Simulation summary

Formula; Symmetry; System; Functional; Result
V5Mn4Co; P4/mmm; -; r²SCAN; site-resolved magnetic moment (Co) 1.21 μ_B
tetragonal Sc2CoRh; P4/mmm; -; r²SCAN; "interband ε_2 at 3 eV 14; interband ε_2 at 5 eV 13"
orthorhombic ZnInCrS4; Imma; -; r²SCAN; site-averaged Cr spin moment (incl. induced contributions) 3 μ_B
cubic NbRu2Al; Pm-3m; -; LDA; density of states within about 0.4 eV of the Fermi energy 0.343 states/eV per atom
Ca3Ce2PaP6; C2/m; -; r²SCAN; mean atomic volume 24.8 A^3/atom
monoclinic HfZr2C3; C2/m; (10-1) face, HfZr2C3-terminated, with HfZr2C3 beneath; r²SCAN; work function 4.07 eV
TiNbMoAl; P4mm; -; GGA-PBEsol; "elastic constant C13 118.6 GPa; elastic constant C33 221.4 GPa; elastic constant C44 78.74 GPa; ν_H 0.300; aggregate compressional wave velocity V_P 6.222 km/s; speed of sound (shear waves, polycrystal) 3.327 km/s"
orthorhombic LaCu2Zn10; Fmmm; -; r²SCAN; "average La Bader charge 1.37 e; average Cu Bader charge -0.27 e; average Zn Bader charge -0.08 e"